Computed values

crystal & symmetry & theory & remark & magnetic moment [Bohr magnetons per atom] \\
\hline
BaPuS3 & Pnma & r2SCAN+rVV10 & - & 0.80 \\
NdZnGa3 & I-4m2 & DFT-r2SCAN & 4f moments left out & 0.00 \\
Ag2CrS2F & P-3m1 & DFT-r2SCAN & - & 0.00 \\
Fe3Co7 & P4/mmm & DFT-r2SCAN & - & 2.18 \\
BaCuPuS3 & Cmcm & DFT-r2SCAN & - & 0.83 \\
AcHgTl & P63/mmc & r2SCAN+rVV10 & - & 0.00 \\
pyrite-type silicon diphosphide & Pa-3 & DFT-r2SCAN & - & 0.00 \\
α-MnSe & Fm-3m & DFT-r2SCAN & not the ground state & 2.50 \\